Calculated properties

[r2SCAN+U] rhombohedral Ni1 O12 Ra4 Re2 in #166: shortest Re–O bond length = 1.83 Å, shortest Ni–O bond length = 2.16 Å, shortest Ra–O bond length = 2.86 Å